Crystal & Space group & System & Method & Remark & Result & observed \\
\hline
ZrCo$_4$Au & F$\bar{4}$3m & - & r²SCAN & - & mass per unit volume 10.8 g/cm³ & - \\
molybdenum monocarbide (11$\bar{2}$0)/palladium silicide (11$\bar{2}$1) stack & - & - & r2SCAN+rVV10 & - & work of separation W$_{sep}$ 3.21 J m-2; d$_{min}$ (film–substrate) 1.87 Å; interfacial contact potential -0.82 eV & - \\
Ca$_2$NiGa & R3m & - & r2SCAN+rVV10 & - & abs. cross section per particle volume (small sphere in water, 400–700 nm) 41 μm²/μm³; abs. cross section per particle volume (small sphere in water, 700–1350 nm) 9.9 μm²/μm³ & - \\
MgIn$_2$Te$_2$Se$_2$ & C2 & free carriers (electrons) & r2SCAN with spin–orbit coupling & - & maximum PF/τ at 300 K 3.4 ×10¹⁰ W/(m K² s); maximum PF/τ at 600 K 13 ×10¹⁰ W/(m K² s); maximum PF/τ at 900 K 26 ×10¹⁰ W/(m K² s) & - \\
silver thiogallate & P$\bar{4}$m2 & in the unit cell of AgGaSe$_2$ & vdW-DF-cx & - & bulk modulus B 29 GPa & unstrained AgGaS2 (chalcopyrite, I-42d): bulk modulus 60 GPa \\
Ta$_3$Co$_2$Mo$_4$ & P$\bar{3}$m1 & - & r²SCAN & - & magnetic moment 0.47 μ_B/atom & - \\
VAgZn$_2$ & P4/mmm & - & HISS+SOC & - & mean atomic volume 14.8 Å³/atom & - \\
YPdIn2 & Cmcm & - & r²SCAN & - & interband contribution to ε$_2$ at 3 eV 11; interband contribution to ε$_2$ at 5 eV 7.2 & - \\
hydrogen hexatitanate & C2/m & at 300 kelvin & r²SCAN & - & lattice thermal conductivity κ$_L$ of an individual 100 nm crystallite along the a axis 2.2 W m⁻¹ K⁻¹; κ$_L$ along b in a single 100 nm grain 6.0 W m⁻¹ K⁻¹; c-axis lattice thermal conductivity of a single 100 nm grain 4.1 W m⁻¹ K⁻¹ & - \\
Sr$_2$RhAs & Amm2 & - & r2SCAN+rVV10 & - & C44 24.9 GPa; C55 18.5 GPa; C66 10.8 GPa & - \\
MnCoNi2 & I4/mmm & - & r²SCAN & - & magnetic moment 1.71 μ_B/atom & - \\
In$_2$Ga$_2$Al$_3$Sb$_7$ & Imm2 & boron on the aluminum site (BAl) (site 1 of 2), substituted fraction x = 1/6 & SevenNet-0+D3(BJ) (machine-learned potential) & - & substitutional energy 1.83 eV & - \\
Tl2WCl2F4 & C2/m & - & HSE & - & calculated E$_g$^dir 2.53 eV & - \\
ScCoRh$_2$C & P4/mmm & - & r²SCAN & - & number of electrons in occupied 3d states per Sc atom 1.7; occupied Sc 3d band centre relative to E$_F$ -3.06 eV; number of electrons in occupied 3d states per Co atom 7.8; occupied Co 3d band centre relative to E$_F$ -2.09 eV; number of electrons in occupied 4d states per Rh atom 8.1; occupied Rh 4d band centre relative to E$_F$ -3.35 eV & - \\
barium azide & P2$_1$/m & hydrogen in an interstitial position (H$_{i}$) & r2SCAN with HSE06 band edges & - & transition level ε(+1/0) measured from the VBM 2.14 eV; transition level ε(+1/0) measured down from the CBM 2.95 eV; transition level ε(0/-1) measured from the VBM 3.38 eV; transition level ε(0/-1) measured down from the CBM 1.71 eV & - \\
non-crystalline Si$_{29}$Te$_{39}$S$_{32}$ & - & - & r2SCAN+rVV10 & a learned potential made the glass & site-averaged S Born charge -1.48 e; site-averaged Si Born charge 2.20 e; site-averaged Te Born charge -0.43 e & - \\
Ba$_2$Au$_6$GaGe & Immm & - & r²SCAN & - & plasma frequency 4.32 eV; rms band velocity at the Fermi level 7.87 ×10⁵ m/s; product of resistivity and mean free path 21.6 ×10⁻¹⁶ Ω m²; ħω_p,min 4.26 eV; maximum plasma energy ħω_p 4.41 eV; ρ × λ (best axis) 21.4 ×10⁻¹⁶ Ω m² & - \\
cadmium selenide (10$\bar{1}$0) covered by hafnium digermanide & - & - & r²SCAN & - & energy per unit interface area -0.169 J m-2 & - \\
Ba2HfO4 & I4/mmm & Nb on Hf's site & r2SCAN with HSE06 band edges & - & transition level ε(0/-1) measured from the VBM 4.45 eV; transition level ε(-1/-2) measured from the VBM 4.82 eV; transition level ε(-1/-2) measured down from the CBM 0.03 eV & - \\
Y$_2$FePt$_9$ & P4/mmm & - & r2SCAN with spin–orbit coupling & - & magnetic anisotropy energy density -2.54 MJ/m³; magnetocrystalline anisotropy (MCA) -3.1 meV per magnetic atom; spin magnetisation 0.30 T & - \\
K$_2$VS$_3$ & P$\bar{1}$ & - & r2SCAN+rVV10 & - & magnetic moment 0.00 μ_B/atom & - \\
barium ditelluride & I4/mcm & tellurium-site vacancy (VTe), Δμ at the growth limit of lowest defect ΔH$_f$ & r2SCAN+rVV10 with HSE06 band edges & - & energy of formation for net charge 0 with the electron chemical potential at the VBM 0.91 eV; energy of formation for net charge -1 with the electron chemical potential at the VBM 1.99 eV & - \\
tetragonal SrSnO3 & I4/mcm & Sr 3d5/2 core level & HSE & - & BE relative to the VBM 129.54 eV & - \\
CsAlS$_4$ & P4/ncc & - & r2SCAN+rVV10 & - & magnetic moment 0.00 μ_B/atom & - \\
WMoSe$_4$ & Cmm2 & native molybdenum interstitial (Mo$_{i}$), Δμ at the growth limit of lowest defect ΔH$_f$ & r2SCAN+rVV10 with HSE06 band edges & - & energy of formation for net charge -2 with the electron chemical potential at the VBM 7.63 eV; energy of formation for net charge -3 with the electron chemical potential at the VBM 9.74 eV & - \\
Au$_2$InGaO$_6$ & C2/c & - & HSE & - & calculated energy band gap 2.72 eV & - \\
Mo$_2$Sb$_2$O$_{11}$ & R$\bar{3}$m & antimony-121 Mössbauer spectra & r2SCAN+rVV10 & - & Sb isomer shift δ (vs. InSb) 10.19 mm/s; Sb quadrupole interaction eQV_zz -1.75 mm/s; EFG V$_{zz}$ (Sb) 3.99 ×10²¹ V/m²; η$_Q$(Sb) 0.00 & - \\
GeTeSe & P2$_1$/c & - & r2SCAN+D4 & - & mean atomic volume 31.7 Å³/atom & - \\
Ca$_4$NiO$_6$ & R$\bar{3}$c & - & r2SCAN+U & - & distance to the convex hull 4 meV/atom; mass per unit volume 3.96 g/cm³ & - \\
Y$_3$Au$_2$In & P4/mmm & biaxially strained by -1% in the (100) plane & HSE & - & softest optical mode frequency at q = 0 (negative if unstable) 47.05 1/cm & - \\
ZrMn6Ge6 & Immm & - & r²SCAN & - & calculated energy band gap 0.00 eV & - \\
Fe2O(PO4) & C2/c & - & r2SCAN+U shifted to the HSE06 gap & - & calculated offset of the absorption onset above the band gap 0.15 eV; direct optical absorption onset E$_{onset}$ at 10 μm⁻¹ 0.99 eV; optical absorption coefficient for vertical transitions at a wavelength of 589 nm 1.9 per μm; ideal PCE at 0.5 μm absorber thickness (direct transitions only) 22.7 % & - \\